First-principles data

La2Pt6BSb (space group Cm); r²SCAN; cell volume (20 atoms) 395.0 Å³
NiPt3Al6 intermetallic (space group P-3m1); r²SCAN; volume of the conventional unit cell (Z = 2) 308.2 Å³; volume per atom 15.41 Å³
LaB6 (space group Pm-3m); PBE; unit cell volume (Z = 1) 71.58 Å³
K2FeGeTe4 (space group I-42m); r²SCAN; cell volume V (16 atoms) 524.5 Å³